First-principles data

| compound | space group | theory | remark | result |
|---|---|---|---|---|
| monoclinic GeMoO4 | Pc | r²SCAN | - | cell volume (Z = 12) 730.8 Å³ |
| tetragonal ordered Sr0.8Ca0.2Te | I4/mmm | PET-OMat-S (machine-learned potential) | - | cell volume 740.6 Å³; number of atoms in the cell 20 |
| GeSi2O6 | C222 | r²SCAN | - | cell volume 261.4 Å³; number of atoms in the cell 18; volume per atom 14.52 Å³ |
| rhombohedral YB | R-3m | r²SCAN+rVV10 | - | cell volume (hexagonal axes, Z = 12) 403.4 Å³ |
| orthorhombic Ni2CrSe3 | Pmmn | r²SCAN+rVV10 | - | cell volume (Z = 2) 231.2 Å³; volume per atom 19.27 Å³ |
| Hg2Tl4TeO | P2/m | r²SCAN | doubtful: it relaxed to a cell whose proportions differ from the given one's by over 8% | cell volume (Z = 1) 250.8 Å³ |
| cubic BiTe | Fm-3m | GFN1-xTB (tight binding) | - | cell volume 244.6 Å³; number of atoms in the cell 8; volume per atom 30.58 Å³ |
| tetragonal SnSi2GeO8 | P-4m2 | rigid-ion Morse (force field) | - | cell volume 247.3 Å³; number of atoms in the cell 12 |
| orthorhombic Rb2Zn3SiP4 | C222 | r²SCAN | - | cell volume 450.6 Å³; number of atoms in the cell 20 |
| orthorhombic LuIrCoIn | Imm2 | PET-OMat-S (machine-learned potential) | - | cell volume (Z = 2) 136.7 Å³; volume per atom 17.08 Å³ |
| B3 MgS | - | PBE | - | cell volume (Z = 4) 189.0 Å³ |
| orthorhombic Ca3SnSe4 | Cmmm | r²SCAN | - | cell volume (Z = 2) 427.0 Å³; volume per atom 26.69 Å³ |
| tetragonal Ti2Ni2Au | P4/mbm | PBEsol | - | cell volume (10 atoms) 136.9 Å³ |
| monoclinic KBi2NbO6 | C2/m | r²SCAN | - | cell volume 626.7 Å³; number of formula units Z 4; volume per atom 15.67 Å³ |
| rhombohedral ordered InSe0.5S0.5 | R3m | LDA | - | cell volume (hexagonal axes, 12 atoms) 313.5 Å³ |
| RhO2 | P42/mnm | PBE | - | cell volume 64.12 Å³; number of atoms in the cell 6 |